Computed values

Task: estimate the r²SCAN+U result for MnScF7 (No. 74).
Answer: shear modulus μ 20 GPa and Young's modulus (Y) 49 GPa

Q: What does r²SCAN+rVV10 give for SrMnGaP (No. 129)?
A: The shear modulus μ is 19.1 GPa, the Young's modulus (Y) is 50.9 GPa, the Poisson coefficient is 0.33, the crystal density is 4.58 g/cc, the modulus of hydrostatic compression is 50.8 GPa and the universal anisotropy index (5G_V/GR + KV/KR − 6) is 2.3.

Q: What does r²SCAN give for Ba3MgAg3 (No. 12)?
A: The shear modulus μ is 9.9 GPa, the Young's modulus (Y) is 26.0 GPa, the Poisson coefficient is 0.31, the crystal density is 5.24 g/cc, the modulus of hydrostatic compression is 22.3 GPa and the universal anisotropy index (5G_V/GR + KV/KR − 6) is 1.1.

Task: estimate the r²SCAN result for TaVC2 (No. 166).
Answer: shear modulus μ 223 GPa, Young's modulus (Y) 533 GPa, Poisson coefficient 0.19, crystal density 10.5 g/cc, modulus of hydrostatic compression 291 GPa and universal anisotropy index (5G_V/GR + KV/KR − 6) 0.03

Task: estimate the r²SCAN result for Ba3Mg2Al7 (No. 166).
Answer: shear modulus μ 35.6 GPa, Young's modulus (Y) 84.7 GPa, Poisson coefficient 0.19, crystal density 3.62 g/cc, modulus of hydrostatic compression 45.2 GPa and universal anisotropy index (5G_V/GR + KV/KR − 6) 0.05

Q: What does r²SCAN give for Cr3Ni3Rh2 (No. 71)?
A: The shear modulus μ is 105 GPa, the Young's modulus (Y) is 264 GPa, the Poisson coefficient is 0.26, the crystal density is 9.08 g/cc, the modulus of hydrostatic compression is 180 GPa and the universal anisotropy index (5G_V/GR + KV/KR − 6) is 0.87.

Task: estimate the r²SCAN result for Hf6RuSb2 (No. 189).
Answer: shear modulus μ 66 GPa and Young's modulus (Y) 169 GPa

Task: estimate the r²SCAN result for Cu3MnS4 (No. 215).
Answer: shear modulus μ 23.7 GPa, Young's modulus (Y) 60.3 GPa, Poisson coefficient 0.27, crystal density 3.94 g/cc, modulus of hydrostatic compression 44.1 GPa and universal anisotropy index (5G_V/GR + KV/KR − 6) 0.37

Q: What does r²SCAN give for Ho3Co2Ge3 (No. 63)?
A: The shear modulus μ is 68.4 GPa, the Young's modulus (Y) is 168 GPa, the Poisson coefficient is 0.23, the crystal density is 9.24 g/cc, the modulus of hydrostatic compression is 103 GPa and the universal anisotropy index (5G_V/GR + KV/KR − 6) is 0.08.

Task: estimate the r²SCAN result for AgMg2InS4 (No. 8).
Answer: shear modulus μ 17 GPa and Young's modulus (Y) 47 GPa

Task: estimate the r²SCAN result for BaScPuO6 (No. 163).
Answer: shear modulus μ 32.0 GPa, Young's modulus (Y) 85.0 GPa, Poisson coefficient 0.33, crystal density 5.80 g/cc, modulus of hydrostatic compression 73.9 GPa and universal anisotropy index (5G_V/GR + KV/KR − 6) 1.2

Q: What does r²SCAN give for La3Co (No. 62)?
A: The shear modulus μ is 12.1 GPa, the Young's modulus (Y) is 32.0 GPa, the Poisson coefficient is 0.33, the crystal density is 6.59 g/cc, the modulus of hydrostatic compression is 30.3 GPa and the universal anisotropy index (5G_V/GR + KV/KR − 6) is 0.57.